First-principles data

Al3 C3 Mn4 Y2 (C2/c)
functional: r²SCAN
EF-referenced center of mass of the occupied C 2p partial DOS: -3.74 eV